Simulation summary

With r²SCAN+U, we obtain for rhombohedral NiMoF6 (R-3, No. 148) a shear modulus of 28.2 GPa, a Young's modulus of 64.7 GPa, a Poisson ratio of 0.15, a density of 4.33 g/cm³, a hydrostatic bulk modulus of 26.3 GPa and a universal anisotropy index of 3.1.